Simulation summary

Compound, Space group, System, Theory, Result
PrCuGa3, "I4mm, #107", -, DFT (r2SCAN), energy above the convex hull 0.0 meV/atom; electronic density of states at the Fermi level N(E_F) 0.27 per eV per atom; Sommerfeld parameter γ from the bare DOS at E_F 3.20 mJ/(mol K²); crystal density 7.39 g/cm^3
PuCoAl, "Amm2, #38", -, DFT (r2SCAN), energy above the convex hull 94 meV/atom; cohesive energy per atom 4.14 eV per atom; electronic density of states at the Fermi level N(E_F) 0.68 per eV per atom; Sommerfeld parameter γ from the bare DOS at E_F 4.80 mJ/(mol K²); crystal density 10.45 g/cm^3; ΔE_f with SOC -0.329 eV per atom
MgNi2Al, P4/mmm, "(110) surface, 4.1 Å film", PBEsol+DMFT, Sommerfeld coefficient γ 8.032 mJ/(mol K²)
YSc2Pd4In, "R-3m, #166", -, DFT (r2SCAN), energy above the convex hull 58 meV/atom; cohesive energy per atom 4.73 eV per atom; electronic density of states at the Fermi level N(E_F) 0.52 per eV per atom; Sommerfeld parameter γ from the bare DOS at E_F 9.84 mJ/(mol K²); crystal density 8.04 g/cm^3